Calculated properties

Crystal; Space group; Case; Functional; Theoretical band gap [eV]; expt.
TlCu3Se2; C2/m; -; DFT (LDA); 0.00; -
Br4CsF2TlV; I-4m2, no. 119; -; DFT (r2SCAN); 1.17; -
rutile F2Mg; P42/mnm, no. 136; -; B3LYP; 9.56; optical gap 11.8 eV (single crystal, approximate one-photon absorption edge)
ZnGa2STe2Se; P1; +1.6% biaxial strain in the (100) plane, other dimensions held; r2SCAN0; 2.59; -